First-principles data

Mn₅Ge (space group No. 164); DFT (PBEsol); net spin moment 0.5 μB/atom
MnNbTe₄ (space group No. 10); r²SCAN+rVV10; net spin moment 0.7 μB/atom
LaCo2Ru (space group R3m); r2SCAN meta-GGA; net spin moment 0.0 μB/atom
La12YIn3 (space group P4/mmm); r2SCAN meta-GGA; net spin moment 0.0 μB/atom
GdCoSi₃ (space group No. 107); HSE06 hybrid DFT; net spin moment 1.4 μB/atom
Na₆Ba₃Zr₂₆N₃₉ (space group No. 143); r2SCAN meta-GGA; net spin moment 0.0 μB/atom
Nb₂MnGa₃ (space group No. 166); r2SCAN meta-GGA; net spin moment 0.0 μB/atom
AlCo2Ni (space group P4/mmm); rVV10; net spin moment 0.7 μB/atom
CaReF₆ (space group No. 148), +1% biaxial strain in the (11-20) plane; DFT (PBEsol); net spin moment 0.4 μB/atom
Ta₄Cr₃C₇ (space group No. 146), spins 120° order; AM05; net spin moment 0.0 μB/atom
Ni14RuGe (space group Amm2); r2SCAN meta-GGA; net spin moment 0.6 μB/atom
Hf2PNSe (space group P21/m); r²SCAN+rVV10; net spin moment 0.0 μB/atom